With DFT-r2SCAN, we obtain for TiGaN (space group Cmce) a unit cell volume (144 atoms) of 1819 Å³ and a volume per atom of 12.63 Å³.

Calculations on InLaSr (space group P63/mmc) with DFT-r2SCAN yield a volume of the conventional unit cell of 208.3 Å³, a number of formula units Z of 2 and a volume per atom of 34.71 Å³.

Calculations on Zr2Sr3O7 (space group I4/mmm) with r²SCAN+rVV10 yield a unit cell volume (Z = 2) of 355.9 Å³.

Calculations on IrMn4W (space group F-43m) with DFT-r2SCAN yield a conventional cell volume of 303.6 Å³, a number of formula units Z of 4 and a volume per atom of 12.65 Å³.

Calculations on anatase TiO2 with DFT-PBE yield a unit cell volume (Z = 4) of 140.8 Å³ and a volume per atom of 11.73 Å³.

Calculations on Al3NiLa (space group I-4m2) with DFT-PBEsol yield a cell volume V of 190.3 Å³, a number of atoms in the cell of 10 and a volume per atom of 19.03 Å³.

Calculations on Sn5In2Ru8Ta3BaCs (space group Pmm2) with r²SCAN+rVV10 yield a cell volume V (Z = 1) of 458.4 Å³ and a volume per atom of 22.92 Å³.

With HISS, we obtain for Y3FeAl5 (space group P-62m) (remark: not the ground state; doubtful) a cell volume (Z = 1) of 185.5 Å³.

With r²SCAN+rVV10, we obtain for Rb3Ce2PuTe6 (space group C2/m) a cell volume (24 atoms) of 944.4 Å³.

With SCAN+rVV10, we obtain for TaBAsO (space group P4/nmm) a volume of the conventional unit cell (Z = 2) of 101.7 Å³.

With HSEsol, we obtain for NiSrO2 (space group R-3) a unit-cell volume (hexagonal axes, Z = 18) of 1100 Å³.

Calculations on Ge3SiO8 (space group C2/m) with r²SCAN+D3(BJ) yield a cell volume V (24 atoms) of 212.3 Å³.